## TiPtSSe₃ [C2/m, #12]
DFT-LDA results
unit cell volume: 470.5 Å³
number of formula units Z: 4

## SnGe₂Si₅ [P3m1, #156]
MS1 results
unit cell volume: 178.8 Å³
number of formula units Z: 1

## InAsS₃ [Cm, #8]
rev-vdW-DF2 results
unit cell volume: 434.6 Å³
number of formula units Z: 4
volume per atom: 21.73 Å³

## Bi₄Te₃Se₃ [R3̄m, #166]
GFN1-xTB (tight binding) results
unit cell volume (hexagonal axes, 30 atoms): 846.1 Å³

## potassium lanthanum tin oxide (KLaSn₂O₆) [P4/mmm, #123]
revPBE results
unit cell volume: 145.0 Å³
number of atoms in the cell: 10

## sodium magnesium hafnium selenide (Na₂MgHfSe₄) [P2/m, #10]
r²SCAN results
unit cell volume (8 atoms): 182.9 Å³
volume per atom: 22.86 Å³

## Mg₂Cd₂Zn₂Se₃S₃ [P1, #1]
GGA-PBEsol results
unit cell volume: 284.4 Å³
number of atoms in the cell: 12
volume per atom: 23.70 Å³

## Ag4Al3 [Cm]
GGA-PBEsol results
unit cell volume: 226.4 Å³
number of formula units Z: 2

## intermetallic TiPd₂Co [P4/mmm, #123]
MACE-MPA-0 (machine-learned potential) results
unit cell volume: 56.11 Å³
number of atoms in the cell: 4

## intermetallic TiNbMo [Imma, #74]
SevenNet-0 (machine-learned potential) results
unit cell volume: 217.9 Å³
number of formula units Z: 4

## TiS2 [P-3m1]
vdW-DF-C09 results
unit cell volume (3 atoms): 54.48 Å³

## cesium cadmium plutonium chloride (Cs₃Cd₂PuCl₉) [P3̄m1, #164]
r2SCAN+rVV10 results
unit cell volume (15 atoms): 462.9 Å³

## CdPbAsP [Cc, #9]
r²SCAN results
unit cell volume: 455.7 Å³
number of atoms in the cell: 16

## intermetallic CaZn₂ [Imma, #74]
WC results
unit cell volume: 240.8 Å³
number of formula units Z: 4

## Na3TlCl6 [C2]
r2SCAN+rVV10 results
unit cell volume (20 atoms): 507.2 Å³
volume per atom: 25.36 Å³

## Pt2Be [I4/mmm]
r²SCAN results
unit cell volume (6 atoms): 76.02 Å³

## intermetallic Mn₅Ga [Cmmm, #65]
r²SCAN results
unit cell volume (Z = 2): 175.7 Å³
volume per atom: 14.64 Å³

## AcN [R3m]
optB86b-vdW results
unit cell volume (hexagonal axes, Z = 3): 125.8 Å³

## TiNbCN [R3m]
PET-OMAD-S (machine-learned potential) results
unit cell volume (hexagonal axes): 122.5 Å³
number of formula units Z: 3

## Ni3PtSi8 [Pm-3m]
GGA-PBEsol results
unit cell volume: 165.9 Å³
number of formula units Z: 1

## RhPtAl2 [Pmmm]
HSE results
unit cell volume (4 atoms): 54.92 Å³

## intermetallic Ca₂Ag₅Al₄ [Fmmm, #69]
r²SCAN results
unit cell volume (44 atoms): 913.0 Å³

## rubidium cesium mercury arsenide (RbCsHg₂As₂) [P3̄m1, #164]
SevenNet-l3i5 (machine-learned potential) results
unit cell volume: 211.5 Å³
number of atoms in the cell: 6

## cobalt platinum arsenide (Co₂Pt₈As) [P4/mmm, #123]
r²SCAN results
unit cell volume: 168.1 Å³
number of formula units Z: 1